First-principles data

Task: estimate the DFT-HSE06 result for P-4m2 CdZnTe2(112) [zincblende (110)] on I-42d AgInTe2(110), fit 2 (remark: not checked against measurements).
Answer: valence band offset ΔE_v (positive if lower in the substrate) -0.20 eV and conduction band offset ΔE_c (positive if lower in the substrate) 0.53 eV

Q: What does r2SCAN+rVV10 with HSE06 band edges give for tetragonal FeGa₃(001)/tetragonal Ba₃In₂O₆(001)?
A: The valence band offset ΔE_v (positive if lower in the substrate) is 1.50 eV and the conduction band offset ΔE_c (positive if lower in the substrate) is 0.30 eV.

Task: estimate the r2SCAN+rVV10 with HSE06 band edges result for layered LiNbO₂(0001)/hexagonal InGaO₃(0001).
Answer: valence band offset ΔE_v (positive if lower in the substrate) 4.29 eV and conduction band offset ΔE_c (positive if lower in the substrate) 3.35 eV

Q: What does r2SCAN+rVV10 with HSE06 band edges give for R-3m SrNiF6(11-20) on Fm-3m CrN(100)?
A: The valence band offset ΔE_v (positive if lower in the substrate) is -2.39 eV and the conduction band offset ΔE_c (positive if lower in the substrate) is -0.17 eV.